First-principles data

Task: estimate the DFT (r2SCAN) result for Sr2ZnSbN (P21/m).
Answer: Frohlich mass (hole) 0.35 m_e and Frohlich mass (electron) 0.72 m_e

Task: estimate the DFT (r2SCAN) result for InMg2BiO6 (R3).
Answer: Frohlich mass (hole) 3.5 m_e and Frohlich mass (electron) 0.35 m_e

Q: What does DFT (r2SCAN) give for CaO?
A: The Frohlich mass (hole) is 1.4 m_e and the Frohlich mass (electron) is 0.61 m_e.

Task: estimate the DFT (r2SCAN) result for AlZn2AgS4 (I-42m).
Answer: Frohlich mass (hole) 1.2 m_e and Frohlich mass (electron) 0.22 m_e

Q: What does DFT (r2SCAN) give for m-HfO2?
A: The Frohlich mass (hole) is 3.0 m_e and the Frohlich mass (electron) is 1.7 m_e.